{"formula": "PdAgCu2", "sg": "P4/mmm", "xc": "PBEsol", "unit cell volume (4 atoms) [Å³]": 53.92, "volume per atom [Å³]": 13.48}